DFT results

SCAN run on Be₄GeSi [Cmmm, #65] finished: unit cell volume (12 atoms) = 176.0 Å³, volume per atom = 14.67 Å³
AM05 run on Cd₄Zn₂STe₅ [P3m1, #156] finished: unit cell volume = 371.9 Å³, number of formula units Z = 1, volume per atom = 30.99 Å³
HSE run on Sc₂Ni₉Ga [P4/mmm, #123] (remark: doubtful: the cells may be in different spin or electronic states, so their differences needn't come from the stated change) finished: unit cell volume (12 atoms) = 145.9 Å³
GFN1-xTB (tight binding) run on niobium(IV) selenide [P6₃mc, #186] finished: unit cell volume (12 atoms) = 210.9 Å³